Computed values

IrSr2 [Fm-3m, No. 225] by r²SCAN+rVV10 -> net moment 0.00 μB/atom
Ta2O5 [Cm], holes by HSE06 with spin–orbit coupling -> Seebeck coefficient at 900 K (doping 1e+18 per cm³) 836 μV/K, Seebeck coefficient at 900 K (doping 1e+19 per cm³) 637 μV/K, Seebeck coefficient at 900 K (doping 1e+20 per cm³) 439 μV/K, Seebeck coefficient at 900 K (doping 1e+21 per cm³) 244 μV/K
HInS [Pm, No. 6], +1% uniaxial strain along [001] by TPSSh -> theoretical smallest direct gap 2.442 eV
AuCrSnTe5 [P21/m, No. 11] by r²SCAN+rVV10 -> volume 27.3 Å³/atom
Sc4NiPt2Zn [R-3m], (10-11) surface, ending in Zn over Sc and, on the other side, ending in Sc over Pt, Sc and Ni by r²SCAN -> mean surface energy 1.59 J/m², mean tensile surface stress averaged over directions 1.5 N/m
Hf4SnS4Se6 [P3m1], +3% uniaxial strain along [1-100] by HSE06 -> theoretical band gap 0.98 eV
CoMn [Pm-3m, No. 221], +3.6% biaxial strain in the (110) plane by optB88-vdW -> volume 12.0 Å³/atom
SnTi2 [P63/mmc, No. 194], electrons by r²SCAN with spin–orbit coupling (remark: The undoped crystal's own electrons and holes change the coefficient by 10 μV/K or more up to 10²¹ per cm³ at 300 K, up to 10²¹ at 600 K and up to 10²¹ at 900 K, and the second set's often at heavier doping and lower temperature too. Those values, of which some even have their sign reversed, hang on the overlap, and on giving electrons and holes the same relaxation time. HSE06 gives these bands no gap) -> Seebeck coefficient at 300 K (doping 1e+18 per cm³) 16 μV/K, Seebeck coefficient at 300 K (doping 1e+19 per cm³) 15 μV/K, Seebeck coefficient at 300 K (doping 1e+20 per cm³) 2 μV/K, Seebeck coefficient at 300 K (doping 1e+21 per cm³) -55 μV/K